We ran r2SCAN+U on Cs3LiPu2Cl9 [P-3m1] and found that its magnetisation is 0.27 T and its spin polarisation at Fermi level is 100 %.
We ran r2SCAN on YbCo2 [Fd-3m] and found that its magnetisation is 0.77 T and its spin polarisation at Fermi level is -76 %.